Computed values

KCdP (potassium cadmium phosphide) (No. 187), element: K by PBEsol, harmonic => root-mean-square displacement of K along one axis at 298 K by PBEsol 0.155 Å